First-principles data

Ca₃GaN₃ in Cmce, No. 64; r2SCAN meta-GGA; volume of the unit cell (Z = 8): 815.9 Å³
2H-GaS; r2SCAN+D3(BJ)-ATM; volume of the unit cell (Z = 4): 173.8 Å³
ScTi₂N₃ in P3̄m1, No. 164; r2SCAN meta-GGA; volume of the unit cell: 60.11 Å³; number of formula units Z: 1
Y₄CoIrPd in P2/m, No. 10; HSE06 hybrid DFT; volume of the unit cell (Z = 2): 311.3 Å³
MgPt2Ga in P4/mmm; DFT-LDA; volume of the unit cell (4 atoms): 57.50 Å³
Sc₂Cu₅NiGe in Cm, No. 8; SevenNet-0 (machine-learned potential); volume of the unit cell (Z = 2): 259.0 Å³
Dy₄GaSbS₉ in Aea2, No. 41; vdW-DF2; volume of the unit cell (120 atoms): 2876 Å³
Tl₃SmBi₂S₆ in C2/m, No. 12; r2SCAN+rVV10; volume of the unit cell: 643.2 Å³; number of formula units Z: 2
Cd₂ZnSe₃ in P3m1, No. 156; r2SCAN meta-GGA; volume of the unit cell (6 atoms): 160.0 Å³; volume per atom: 26.67 Å³
Cu₂ZnGa in Pmmn, No. 59; r2SCAN meta-GGA; volume of the unit cell: 102.2 Å³; number of formula units Z: 2
Zn₅CdSnO₈ in Immm, No. 71; rSCAN; volume of the unit cell (30 atoms): 336.4 Å³
K₂PbSnH₆ in P4/mmm, No. 123; DFT (PBEsol); volume of the unit cell (Z = 1): 167.2 Å³; volume per atom: 16.72 Å³
chalcopyrite ZnSiAs₂; r2SCAN meta-GGA; volume of the unit cell: 343.4 Å³; number of atoms in the cell: 16
Nb6AlGa in Pm-3; PET-OMat-S (machine-learned potential); volume of the unit cell: 140.8 Å³; number of formula units Z: 1
Fe5Rh2Pt5 in C2/m; r2SCAN meta-GGA; volume of the unit cell: 336.7 Å³; number of atoms in the cell: 24; volume per atom: 14.03 Å³
AlCu in P4/mmm, No. 123; DFT (PBE); volume of the unit cell (2 atoms): 27.29 Å³
CoZn₃Cr₈O₁₆ in C222, No. 21; PBE+U; volume of the unit cell (Z = 2): 608.2 Å³; volume per atom: 10.86 Å³
Hg₆S₂Te₃Se in P1, No. 1; HISS; volume of the unit cell: 362.5 Å³; number of atoms in the cell: 12
Be₅STe₄ in Imm2, No. 44; r2SCAN meta-GGA; volume of the unit cell: 416.8 Å³; number of atoms in the cell: 20
BeF₂ in P6₃22, No. 182; r2SCAN meta-GGA; volume of the unit cell: 161.6 Å³; number of atoms in the cell: 12
CdHgZnTe₃ in P3m1, No. 156; PBE+D3(BJ); volume of the unit cell: 396.8 Å³; number of formula units Z: 2
PrAuSi in P6₃/mmc, No. 194; r2SCAN meta-GGA; volume of the unit cell (Z = 2): 136.0 Å³
In4Sn in P4/nbm; r2SCAN meta-GGA; volume of the unit cell (10 atoms): 278.7 Å³; volume per atom: 27.87 Å³
RuO₂ in C2/m, No. 12; MACE-MPA-0 (machine-learned potential); volume of the unit cell (18 atoms): 209.6 Å³